Calculations on KNaMg2Si4O10F2 (C2/m) (window: 50 120) with HSE06 yield a strongest IR peak position (50–120 cm⁻¹, HSE06) of 94 1/cm, an integrated intensity of the most intense IR peak in the 50–120 cm⁻¹ region calculated with HSE06 of 98 km/mol per formula unit, a volume-normalised total infrared band strength in the range 50–120 cm⁻¹ at the HSE06 level of 0.81 km/mol per Å³, a strength of the dominant infrared absorption band in the 50–120 cm⁻¹ window normalised to the summed band strength of the whole spectrum, from the HSE06 hybrid functional of 1 % and a frequency of the highest optical mode at Γ calculated with the HSE06 hybrid functional, neglecting LO–TO splitting of 1155 1/cm.